DFT results

SiC (silicon carbide) (space group P3m1) by mBJ -> m$_e$* 0.39 m_0; vs experiment: SiC (phase not stated): electron mass 0.6 m_e (mean value)
B1 magnesium oxide, [001] axis strained uniaxially by +0.8% by rev-vdW-DF2 -> m$_e$* 0.34 m_0
YScInN$_3$ (space group P3m1) by LDA -> m$_e$* 0.46 m_0
InAlN$_2$ (space group R3m), ε$_{biax}$ = +1.5% in the (0001) plane by PBEsol -> m$_e$* 0.12 m_0
KSnP (space group P63mc) by r²SCAN -> m$_e$* 0.34 m_0
K2PtH6 (space group Fm-3m) by r²SCAN -> m$_e$* 0.58 m_0
W$_2$MoO$_9$ (space group Cmmm), ε = +2% along [010], all other strain components zero by PBEsol (remark: doubtful: the gap is so narrow that the bands may be inverted) -> m$_e$* 0.22 m_0
GaBNP (space group P3m1) by PBEsol -> m$_e$* 0.24 m_0
CaCd2P2 (space group P-3m1) by LDA -> m$_e$* 0.12 m_0
zinc-blende SiGe, 2 GPa by mBJ -> m$_e$* 0.29 m_0
MgZnO$_2$ (space group Cm), [010] axis strained uniaxially by +3% by r2SCAN+rVV10 -> m$_e$* 0.28 m_0
Al$_5$PAs$_2$Sb$_2$ (space group Cm), [001] axis strained uniaxially by +1.2% by PBE (remark: doubtful) -> m$_e$* 0.37 m_0